DFT results

Q: What does r²SCAN give for ErPdSb (F-43m) (remark: 4f levels left out)?
A: The E_hull is 0.0 meV per atom, the density is 9.49 g/cm3 and the SOC-corrected formation energy is -1.246 eV/atom.

Task: estimate the r²SCAN result for LaIrIn (#189).
Answer: C11 136 GPa, C12 78.3 GPa, C13 87.6 GPa, C33 141 GPa and C44 41.9 GPa

Q: What does r2SCAN+U give for SrV2(P2O7)2 (P-1)?
A: The modulus of elasticity in shear is 39.7 GPa, the E-modulus is 101 GPa, the transverse contraction ratio is 0.27, the density is 3.44 g/cm3, the bulk modulus under hydrostatic loading is 61.6 GPa and the universal anisotropy index A^U is 2.4.

Task: estimate the r2SCAN + SOC result for Lu3BiO3 (#12) (remark: The undoped crystal's own electrons and holes change the coefficient by 10 μV/K or more up to 10¹⁸ per cm³ at 300 K, up to 10¹⁹ at 600 K and up to 10²⁰ at 900 K, and the second set's often at heavier doping and lower temperature too. Those values hang on the gap, and on giving electrons and holes the same relaxation time. r2SCAN usually makes a gap too narrow. HSE06 gives these bands a gap of 0.48 eV).
Answer: thermopower S at 300 K (undoped, direction of third-highest electrical conductivity) 218 μV K⁻¹, thermopower S at 600 K (undoped, direction of third-highest electrical conductivity) 90 μV K⁻¹ and thermopower S at 900 K (undoped, direction of third-highest electrical conductivity) 19 μV K⁻¹

Task: estimate the r²SCAN result for LuMnAl (Imma).
Answer: DOS within ~0.2 eV of E_F 0.754 states/eV per atom and highest spin moment of any atom 3.339 Bohr magnetons

Q: What does r²SCAN give for Sc6CrRh5 (#71)?
A: The electric field gradient V_zz at Cr is 0.44 ×10²¹ V/m², the asymmetry parameter η of the Cr EFG tensor is 0.80, the Cr quadrupolar coupling magnitude is 1.59 MHz and the highest zero-field quadrupole resonance frequency of the Cr nuclei is 0.875 MHz.

Task: estimate the HSE result for C14H6Cl2CuN2O8 (P-1).
Answer: calculated VBM–CBM gap 3.6 eV

Task: estimate the r2SCAN+rVV10 with HSE06 band edges result for the H interstitial (H_i) in Rb2K2OI2 (#139) (remark: further charges may be stable).
Answer: trap level E_t − E_v (+/−) 2.22 eV and trap depth E_c − E_t (+/−) 0.22 eV

Task: estimate the r²SCAN result for Pd3Cu2Au2 (C2/m).
Answer: modulus of elasticity in shear 43.5 GPa, E-modulus 120 GPa, transverse contraction ratio 0.38, density 13.5 g/cm3, bulk modulus under hydrostatic loading 169 GPa and universal anisotropy index A^U 2.4

Q: What does r²SCAN give for CsRh(HF2)F4 (#2)?
A: The saturation magnetization is 0.082 T.

Task: estimate the r²SCAN result for La2Mg4NiAu (#38).
Answer: compression modulus 54 GPa

Task: estimate the r²SCAN result for calcium arsenate (Ca3(AsO4)2) (#166) (remark: has imaginary modes).
Answer: lowest phonon frequency ω_min (imaginary shown as negative) -111 cm-1, ω_max 979 cm-1 and highest longitudinal-optic mode frequency at the Brillouin zone centre 979 cm-1

Task: estimate the r²SCAN result for Cs3Pt2O4 (#63).
Answer: E_hull 0.0 meV per atom, cohesive energy 3.94 eV/atom, density 7.15 g/cm3 and SOC-corrected formation energy -1.193 eV/atom

Task: estimate the r²SCAN result for HfZrCoSi2 (#12).
Answer: Zr quadrupolar coupling magnitude 18.8 MHz, highest zero-field quadrupole resonance frequency of the Zr nuclei 5.25 MHz, electric field gradient V_zz at Co 4.50 ×10²¹ V/m², asymmetry parameter η of the Co EFG tensor 0.49, Co quadrupolar coupling magnitude 45.7 MHz and highest zero-field quadrupole resonance frequency of the Co nuclei 9.55 MHz

Q: What does HISS+SOC give for alpha-germanium telluride (#160) (strained +2.25% in shear between [0001] and [1-100])?
A: The softest optical mode frequency at q = 0 (negative if unstable) is 119.3 cm-1.

Task: estimate the r²SCAN result for La2Ni9Si (#65).
Answer: d(log moment)/d(log volume) 3.09 and bulk modulus under hydrostatic loading 148 GPa

Task: estimate the HSE06+D3(BJ) result for In3Se4 (#166).
Answer: average volume per atom 24 Å³/atom

Task: estimate the r2SCAN+rVV10 result for a rock-salt mercury telluride(210) slab (outermost layer half a layer of HgTe, subsurface HgTe).
Answer: E_surf 0.5 J/m2

Task: estimate the r²SCAN result for LiUN2 (#141).
Answer: compression modulus 162 GPa

Q: What does r²SCAN give for CaLaAgF6 (#143)?
A: The Ag–F nearest-neighbor distance is 2.34 Å, the Ca–F nearest-neighbor distance is 2.42 Å and the La–F nearest-neighbor distance is 2.43 Å.

Q: What does HSE give for Sr7Ag2O12 (R32)?
A: The calculated VBM–CBM gap is 2.3 eV.

Q: What does r²SCAN give for Ba2AlSn2F11 (#145)?
A: The calculated VBM–CBM gap is 4.7 eV.

Q: What does r2SCAN+rVV10 give for melt-quenched amorphous Sn0.52Zn0.28Ge0.2Ox (remark: a learned potential made the glass)?
A: The glass-limit thermal conductivity at 300 K from Cahill's formula is 0.95 W/mK, the glass-limit thermal conductivity from Cahill's formula for T ≫ Θ_D is 1.1 W/mK, the speed of sound (longitudinal) is 4.91 km/s and the transverse elastic wave velocity is 2.65 km/s.

Q: What does HSE give for ordered YSc0.5In0.5N2 (#47)?
A: The calculated direct band gap is 1.752 eV.

Q: What does r2SCAN + SOC give for AcOsH5 (#63)?
A: The spin-orbit-induced spin splitting in the valence band is 0.00 meV, the spin-splitting parameter α of the valence band is 0.00 eV Å, the spin splitting of the conduction band is 0.00 meV and the k-linear conduction-band spin-splitting coefficient is 0.00 eV Å.

Q: What does r2SCAN + SOC give for C15H13Br2MnN3 (#2)?
A: The magnetic anisotropy energy density is 0.015 MJ/m³ and the magnetic anisotropy ΔE is 0.034 meV per magnetic atom.

Q: What does r²SCAN give for Sr2(CN2)Cl2 (C2/m)?
A: The B/G is 2.45, the P-wave velocity V_P is 4.73 km/s, the shear-wave speed c_s is 2.43 km/s, the Debye sound velocity v_D is 2.72 km/s, the Debye temperature θ_D is 293 K and the κ_L,min is 0.70 W/mK.

Q: What does HSE06 + SOC give for the CdxZn1−xO (x = 0.1875)–ZnO heterointerface on a (0001) ZnO substrate?
A: The CBM of ZnO relative to Cd0.1875Zn0.8125O is 0.450 eV, the calculated band gap of Cd0.1875Zn0.8125O is 1.915 eV and the calculated band gap of ZnO is 2.472 eV.

Q: What does r2SCAN + SOC give for electrons in Cd2ZnTe3 (Cc)?
A: The largest ratio of power factor to scattering time at 900 K with a thermopower of at least 100 μV/K in magnitude is 5.9 ×10¹⁰ W/(m K² s).

Task: estimate the r²SCAN result for LuGeO3Cl (#12).
Answer: average volume per atom 14 Å³/atom

Q: What does r2SCAN+rVV10 give for Ni2RhSe6 (#12)?
A: The formation energy is -0.4 eV/atom.

Task: estimate the r²SCAN result for trirubidium hydrogen diselenate (Rb3HSe2O8) (#15).
Answer: bandgap pressure coefficient α_P 59.7 meV/GPa, calculated hydrostatic deformation potential of the gap (dE_g/dlnV) -1.40 eV, calculated volume deformation potential of the minimum direct band gap -1.40 eV and bulk modulus under hydrostatic loading 23.5 GPa